Computed values

Pt6PdLa2B [R-3m]
functional: DFT (r2SCAN)
platinum 5d occupation number per atom: 8.9
occupied Pt 5d band centre relative to EF: -3.20 eV
boron 2p occupation number per atom: 2.6
occupied B 2p band centre relative to EF: -5.29 eV

In6Pd3Ba2 [P-62m]
functional: DFT (r2SCAN)
barium 5p occupation number per atom: 5.9
occupied Ba 5p band centre relative to EF: -13.70 eV
palladium 4d occupation number per atom: 9.5
occupied Pd 4d band centre relative to EF: -2.85 eV
indium 5s occupation number per atom: 1.3
occupied In 5s band centre relative to EF: -5.25 eV

NiTh2B10 [Pbam]
functional: DFT (r2SCAN)
boron 2p occupation number per atom: 2.4
occupied B 2p band centre relative to EF: -5.36 eV

ordered ScPt2Sn0.5Si0.5 [Amm2]
functional: DFT (r2SCAN)
scandium 3d occupation number per atom: 1.8
occupied Sc 3d band centre relative to EF: -2.75 eV
platinum 5d occupation number per atom: 9.0
occupied Pt 5d band centre relative to EF: -3.86 eV
tin 5s occupation number per atom: 1.4
occupied Sn 5s band centre relative to EF: -8.57 eV

olivine-type CoLiAsO4
functional: r2SCAN+U
cobalt 3d occupation number per atom: 7.2
VBM-referenced center of mass of the occupied Co 3d partial DOS: -2.56 eV
arsenic 4s occupation number per atom: 0.5
VBM-referenced center of mass of the occupied As 4s partial DOS: -9.34 eV
arsenic 4p occupation number per atom: 1.2
VBM-referenced center of mass of the occupied As 4p partial DOS: -5.77 eV

CrW4V3 [P4/mmm]
functional: DFT (r2SCAN)
vanadium 3d occupation number per atom: 3.9
occupied V 3d band centre relative to EF: -1.69 eV
tungsten 5d occupation number per atom: 5.0
occupied W 5d band centre relative to EF: -2.38 eV
chromium 3d occupation number per atom: 5.2
occupied Cr 3d band centre relative to EF: -2.02 eV

Ga2ZnCuSr [I-4m2]
functional: DFT (r2SCAN)
copper 3d occupation number per atom: 9.7
occupied Cu 3d band centre relative to EF: -3.02 eV
zinc 3d occupation number per atom: 9.9
occupied Zn 3d band centre relative to EF: -7.47 eV
gallium 4s occupation number per atom: 1.4
occupied Ga 4s band centre relative to EF: -6.31 eV

C14H14CdN2O5 [P-1]
functional: r2SCAN+rVV10
nitrogen 2p occupation number per atom: 3.5
VBM-referenced center of mass of the occupied N 2p partial DOS: -3.75 eV
hydrogen 1s occupation number per atom: 0.6
VBM-referenced center of mass of the occupied H 1s partial DOS: -5.00 eV
cadmium 4d occupation number per atom: 10
VBM-referenced center of mass of the occupied Cd 4d partial DOS: -5.98 eV